DFT results

With r²SCAN, we obtain for ordered Nb7W0.5Mo0.5 in No. 65 a density of states at the Fermi energy of 1.20 per eV per atom.
Calculations on RhIrGe4 in No. 15 with r²SCAN yield a density of states at the Fermi energy of 0.39 per eV per atom.
With r²SCAN, we obtain for ScCo2Sn2 in No. 59 a density of states at the Fermi energy of 0.54 per eV per atom.
With r²SCAN, we obtain for La2CoPtN in No. 123 a density of states at the Fermi energy of 0.33 per eV per atom.
Calculations on Cr3Si-type V3Ni with r²SCAN yield a density of states at the Fermi energy of 0.96 per eV per atom.
Calculations on SrPd4In6 in No. 187 with r²SCAN yield a density of states at the Fermi energy of 0.33 per eV per atom.
Calculations on Sc3Ni4Ge2Si2 in Immm with r²SCAN yield a density of states at the Fermi energy of 0.41 per eV per atom.
Calculations on NiRhIrPt in No. 99 with r²SCAN yield a density of states at the Fermi energy of 0.92 per eV per atom.